Simulation summary

monoclinic Ca2 Na3 Nb1 Se6 (C2/m, monoclinic) by r2SCAN+rVV10 -> hull distance 29 meV per atom, crystal binding energy relative to isolated atoms 4.09 eV/atom, mass per unit volume 4.10 g/cc